Computed values

| compound | symmetry | theory | result |
|---|---|---|---|
| tungsten boride (W2B) | I4/m, #87 | r2SCAN meta-GGA | unit-cell volume 147.2 Å³; number of atoms in the cell 12; volume per atom 12.27 Å³ |
| GaS | P63mc | PET-OMat-S+D3(BJ) (machine-learned potential) | unit cell volume 343.0 Å³; number of atoms in the cell 16 |
| cadmium tin sulfide (Cd2SnS3) | Immm, #71 | r2SCAN meta-GGA | conventional cell volume 260.9 Å³; number of atoms in the cell 12 |
| Ga5Si | P4/mmm | r2SCAN meta-GGA | unit-cell volume (Z = 1) 115.5 Å³ |
| InGaTiF6 | C2 | r2SCAN+U+rVV10 | volume of the conventional unit cell (18 atoms) 314.1 Å³; volume per atom 17.45 Å³ |
| HfGeO4 | P-4m2, #115 | r2SCAN meta-GGA | unit cell volume 63.30 Å³; number of atoms in the cell 6 |
| cadmium sulfide (CdS) | P4_2/mnm, #136 | r2SCAN+rVV10 | unit cell volume 210.2 Å³; number of atoms in the cell 8 |
| BaCaLi2Bi4 intermetallic | Imma, #74 | PET-OMAD-S (machine-learned potential) | cell volume (32 atoms) 929.1 Å³ |
| BaSiP2O8 | C2/m, #12 | MACE-MPA-0 (machine-learned potential) | cell volume V (24 atoms) 312.7 Å³ |
| Cr3Pt12Al intermetallic | P4/mmm, #123 | r2SCAN meta-GGA | unit cell volume (Z = 1) 236.5 Å³ |
| zinc gallium phosphide (ZnGa5P6) | Cm, #8 | DFT (PBEsol) | unit cell volume 478.6 Å³; number of atoms in the cell 24 |
| niobium titanium germanide (NbTiGe) | I4/mmm, #139 | MS-PBEl | volume of the conventional unit cell 196.4 Å³; number of formula units Z 4; volume per atom 16.37 Å³ |